Compound & Symmetry & measured & Theory & Result \\
\hline
C$_6$H$_{18}$F$_4$O$_2$P$_2$Si & P2$_1$/c, monoclinic & - & r2SCAN+rVV10 & convex hull distance ΔE$_{hull}$ 0.0 meV atom⁻¹; crystal binding energy relative to isolated atoms 4.23 eV atom⁻¹; theoretical density 1.65 g/cm³ \\
SrRuO3 & P21/m & SrRuO3 (orthorhombic perovskite, Pnma): density 6518 kg/m³ & DFT (r2SCAN) & convex hull distance ΔE$_{hull}$ 67 meV atom⁻¹; crystal binding energy relative to isolated atoms 5.31 eV atom⁻¹; theoretical density 6.01 g/cm³ \\
GdPSe$_3$S & P$\bar{1}$, triclinic & - & r2SCAN+rVV10 & convex hull distance ΔE$_{hull}$ 5 meV atom⁻¹; crystal binding energy relative to isolated atoms 4.21 eV atom⁻¹; theoretical density 4.85 g/cm³ \\
Rb$_2$VCl$_5$ & Fmm2, orthorhombic & - & r2SCAN+U+rVV10 & convex hull distance ΔE$_{hull}$ 69 meV atom⁻¹; theoretical density 2.72 g/cm³ \\
Ga$_3$O$_3$(AsO$_4$) & R3m, rhombohedral & - & DFT (r2SCAN) & convex hull distance ΔE$_{hull}$ 16 meV atom⁻¹; crystal binding energy relative to isolated atoms 4.68 eV atom⁻¹; theoretical density 5.18 g/cm³ \\
RbAgCdS2 & Cmme & - & r2SCAN+rVV10 & convex hull distance ΔE$_{hull}$ 9 meV atom⁻¹; crystal binding energy relative to isolated atoms 3.11 eV atom⁻¹; theoretical density 4.71 g/cm³ \\
KBa$_2$ReN$_4$ & P2$_1$, monoclinic & - & DFT (r2SCAN) & convex hull distance ΔE$_{hull}$ 0.0 meV atom⁻¹; crystal binding energy relative to isolated atoms 4.86 eV atom⁻¹; theoretical density 5.78 g/cm³; formation energy per atom including spin-orbit coupling -0.898 eV atom⁻¹ \\
K2AgCdBr6 & P21/c & - & r2SCAN+rVV10 & convex hull distance ΔE$_{hull}$ 47 meV atom⁻¹; crystal binding energy relative to isolated atoms 2.71 eV atom⁻¹; theoretical density 4.30 g/cm³ \\
CsK2CrO4 & I-42m & - & r2SCAN+U & convex hull distance ΔE$_{hull}$ 29 meV atom⁻¹; theoretical density 3.44 g/cm³ \\
Cu$_3$Mn(PO$_4$)$_4$ & Pm, monoclinic & - & r2SCAN+U & convex hull distance ΔE$_{hull}$ 112 meV atom⁻¹; theoretical density 4.04 g/cm³ \\
Cs$_2$SnI$_5$Cl & I4mm, tetragonal & - & r2SCAN+rVV10 & convex hull distance ΔE$_{hull}$ 16 meV atom⁻¹; crystal binding energy relative to isolated atoms 2.71 eV atom⁻¹; theoretical density 4.64 g/cm³; formation energy per atom including spin-orbit coupling -1.192 eV atom⁻¹ \\
BaSrOSe & Pca2$_1$, orthorhombic & - & r2SCAN+rVV10 & convex hull distance ΔE$_{hull}$ 152 meV atom⁻¹; crystal binding energy relative to isolated atoms 5.00 eV atom⁻¹; theoretical density 4.46 g/cm³ \\